DFT results

Task: estimate the GW (G0W0 from r2SCAN) result for GaCr2VO6 [R3, no. 146].
Answer: theoretical smallest direct gap 1.82 eV, theoretical band gap in the presence of spin-orbit coupling 1.78 eV, renormalisation factor Z at the valence-band maximum 0.69 and QP renormalization factor Z_CBM 0.68

Task: estimate the r2SCAN+U result for TlCr(SO4)2 [P-3, no. 147].
Answer: site-projected magnetic moment of Cr 2.45 Bohr magnetons

Task: estimate the rev-vdW-DF2 result for HfSnS2Se2 [P-3m1].
Answer: lowest zone-centre optic mode frequency (negative when imaginary) 25.72 cm^-1, orientation-averaged phonon thermal conductivity at 300 K 6.303 W m-1 K-1, 300 K lattice thermal conductivity (LTC) transverse to the c axis 9.011 W m-1 K-1, κ_L along the c axis at 300 K 0.885 W m-1 K-1 and lattice thermal conductivity (κ_xx + κ_yy + κ_zz)/3 at 300 K with one isotope per element 6.392 W m-1 K-1

Q: What does PBEsol give for RhNi4Cu4 [I4/mmm]?
A: The DOS within ~0.2 eV of E_F is 1.342 states/eV per atom, the degree of spin polarisation around E_F is -16.66 %, the Voigt–Reuss–Hill shear modulus is 78.63 GPa, the Hill-averaged Young's modulus is 209.3 GPa, the elastic stiffness c11 is 339.8 GPa and the elastic stiffness c12 is 103.6 GPa.

Q: What does r²SCAN give for MgAg2Au3 [Cmmm, no. 65]?
A: The density of electronic states at ε_F is 0.27 per eV per atom.

Task: estimate the r²SCAN result for orthorhombic Tb2TiO5 (temperature: 300 K).
Answer: median mean free path Λ of thermal energy carriers 75 nm, median v_g (heat carriers) 3.0 km s⁻¹ and τ_median of heat-conducting phonons 23 ps

Q: What does r²SCAN give for BaNi5Sn2 [Immm, no. 71]?
A: The magnetisation μ_0M is 0.025 T and the spin polarisation at the Fermi level is -2 %.

Q: What does r²SCAN give for Ti2MoFe [P4/mmm, no. 123]?
A: The number of 3d electrons per titanium atom in filled states is 2.9, the centre of gravity of the occupied Ti 3d states with respect to the Fermi energy is -1.60 eV, the number of 4d electrons per molybdenum atom in filled states is 5.5, the centre of gravity of the occupied Mo 4d states with respect to the Fermi energy is -1.80 eV, the number of 3d electrons per iron atom in filled states is 6.8 and the centre of gravity of the occupied Fe 3d states with respect to the Fermi energy is -2.08 eV.

Task: estimate the PBEsol result for ordered Cs1.5Rb0.5TlInTe2 [Pm, no. 6].
Answer: hole effective mass (harmonic mean over directions) 0.833 mₑ, Voigt–Reuss–Hill shear modulus 5.91 GPa, Hill-averaged Young's modulus 15.66 GPa, frequency of the highest optical mode at Γ in the computed cell 124.7 cm^-1, energy relative to the composition-weighted average of Cs2TlInTe2 and Rb2TlInTe2 in their Pm forms -1.072 meV/atom and ν (Hill average) 0.325

Task: estimate the r²SCAN result for HfNb5N6 [P-6m2, no. 187].
Answer: resistivity ρ at 300 K 31.5 uOhm cm

Task: estimate the r²SCAN result for Sc3Zr8 [C2/m].
Answer: hyperbolic bandwidth 0.00 eV and mean ε2 over 800–2500 nm (interband only, no Drude term) 45

Task: estimate the r²SCAN result for a dilute Al solute in HfRhGa [P-62m, no. 189] (remark: it replaces Ga; with a chemical potential of -0.73 eV for the replaced atom).
Answer: heat of solution ΔH_sol from the pure element -0.82 eV

Q: What does r²SCAN give for Si5C3 [I-42m, no. 121] (+3% strain along the [001] axis, no transverse cell relaxation)?
A: The average nearest-neighbour interatomic distance is 1.986 Å, the shortest C–neighbor distance in the first coordination shell is 1.938 Å and the longest C bond length in the first coordination shell is 1.981 Å.

Task: estimate the r2SCAN+rVV10 result for RbSn2Br5 [I4/mcm, no. 140].
Answer: elastic shear modulus 10.3 GPa, Young's modulus 25.4 GPa, Poisson's ratio 0.23, ρ_calc 4.71 g/cm^3, B 15.5 GPa and universal anisotropy index A^U 0.34

Task: estimate the r2SCAN+rVV10 result for Hg2Cd3O4(OH)Cl [C2/m].
Answer: elastic shear modulus 15 GPa and Young's modulus 41 GPa

Task: estimate the HSE06 result for tetragonal ZnSiAs2(110)/tetragonal MgSiAs2(110) (remark: this method missed its lab check).
Answer: valence band offset (ZnSiAs2 relative to MgSiAs2) 0.38 eV and conduction band offset (ZnSiAs2 relative to MgSiAs2) 0.32 eV